DFT results

cubic HfC(100) on top of tetragonal Nd<sub>2</sub>O<sub>2</sub>Te(103) was studied in r2SCAN+rVV10, where its shortest nearest-neighbor distance across the interface equals 2.14 Å and its interface dipole Δ equals 0.430 eV.

Within r2SCAN+rVV10, cubic Ir(100) on top of cubic SrTiO<sub>3</sub>(100) is found to have a shortest nearest-neighbor distance across the interface of 2.07 Å and an interface dipole Δ of 1.28 eV.

Within r2SCAN+rVV10, C2/m BiSe2(10-1) on P-3m1 CaMg2Sb2(0001) is found to have a shortest nearest-neighbor distance across the interface of 2.55 Å.

Within r2SCAN+rVV10, cubic BAs(100) on top of tetragonal Y<sub>2</sub>Ge<sub>2</sub>O<sub>7</sub>(001) is found to have a shortest nearest-neighbor distance across the interface of 1.30 Å.

Within r2SCAN+rVV10, B2 PrMg(110) on top of orthorhombic P(010) is found to have a shortest nearest-neighbor distance across the interface of 2.69 Å and an interface dipole Δ of -1.03 eV.

Within r2SCAN+rVV10, P63/mmc Pt2Si3(0001) on P-6c2 BaTiSi3O9(0001) is found to have a shortest nearest-neighbor distance across the interface of 1.63 Å and an interface dipole Δ of -1.05 eV.

C2/m CoGe(001) on P4/nmm ZrSiS(001) was studied in r2SCAN+rVV10, where its shortest nearest-neighbor distance across the interface equals 2.23 Å.

Within r2SCAN+rVV10, tetragonal NbAs(101) on top of skutterudite IrSb<sub>3</sub>(110) is found to have a shortest nearest-neighbor distance across the interface of 2.43 Å.

rhombohedral Bi(0001) on top of rhombohedral LaCuO<sub>2</sub>(01-12) was studied in r2SCAN+rVV10, where its shortest nearest-neighbor distance across the interface equals 3.00 Å and its interface dipole Δ equals 0.522 eV.

Within r2SCAN+rVV10, hexagonal Ru(0001) on top of rhombohedral Sr<sub>2</sub>NI(10-14), fit 2 is found to have a shortest nearest-neighbor distance across the interface of 1.82 Å and an interface dipole Δ of 2.60 eV.

Within r2SCAN+rVV10, tetragonal TiAl(110) on top of orthorhombic PbZrO<sub>3</sub>(001), fit 2 is found to have a shortest nearest-neighbor distance across the interface of 1.87 Å and an interface dipole Δ of 1.44 eV.

cubic LaMg(100) on top of cubic BaS(100) was studied in r2SCAN+rVV10, where its shortest nearest-neighbor distance across the interface equals 2.92 Å and its interface dipole Δ equals 0.53 eV.

hexagonal YGa<sub>2</sub>(10-11) on top of hexagonal K<sub>3</sub>Bi(10-10) was studied in r2SCAN+rVV10, where its shortest nearest-neighbor distance across the interface equals 2.80 Å and its interface dipole Δ equals 2.17 eV.

P3121 GeO2(10-11) on Fm-3m Ar(100) was studied in r2SCAN+rVV10, where its shortest nearest-neighbor distance across the interface equals 3.26 Å.

Within r2SCAN+rVV10, cubic ScAl<sub>3</sub>(100) on top of InSe(0001) [P6<sub>3</sub>/mmc] is found to have a shortest nearest-neighbor distance across the interface of 2.42 Å and an interface dipole Δ of -1.14 eV.

Within r2SCAN+rVV10, Pm-3n Nb3Te(110) on F-43m TiNiSn(110) is found to have a shortest nearest-neighbor distance across the interface of 2.45 Å and an interface dipole Δ of -0.71 eV.

Within r2SCAN+rVV10, cementite-type Cr<sub>3</sub>C(011) on top of tetragonal BiOF(001) is found to have a shortest nearest-neighbor distance across the interface of 1.95 Å and an interface dipole Δ of 0.691 eV.

hexagonal LiPd(0001) on top of rhombohedral Sb<sub>2</sub>Te<sub>3</sub>(0001) was studied in r2SCAN+rVV10, where its shortest nearest-neighbor distance across the interface equals 2.61 Å and its interface dipole Δ equals 0.61 eV.

Within r2SCAN+rVV10, monoclinic Ni<sub>3</sub>Sn<sub>4</sub>(20-1) on top of orthorhombic LaOS(111) is found to have a shortest nearest-neighbor distance across the interface of 2.07 Å and an interface dipole Δ of 1.57 eV.

Within r2SCAN+rVV10, cubic C(110) on top of cubic La<sub>2</sub>Hf<sub>2</sub>O<sub>7</sub>(110) is found to have a shortest nearest-neighbor distance across the interface of 1.38 Å.

fcc Au(110) on top of cubic ZnSe(110) was studied in r2SCAN+rVV10, where its shortest nearest-neighbor distance across the interface equals 2.55 Å and its interface dipole Δ equals 0.0643 eV.

fcc Al(111) on top of hexagonal Si<sub>3</sub>N<sub>4</sub>(0001) was studied in r2SCAN+rVV10, where its shortest nearest-neighbor distance across the interface equals 1.90 Å and its interface dipole Δ equals -0.619 eV.

Within r2SCAN+rVV10, cubic TiN(100) on top of tetragonal CdAs<sub>2</sub>(110) is found to have a shortest nearest-neighbor distance across the interface of 2.29 Å and an interface dipole Δ of -0.869 eV.

Within r2SCAN+rVV10, orthorhombic Cu<sub>2</sub>GeTe<sub>3</sub>(010) on top of cubic MgSe(100) is found to have a shortest nearest-neighbor distance across the interface of 2.54 Å and an interface dipole Δ of 0.324 eV.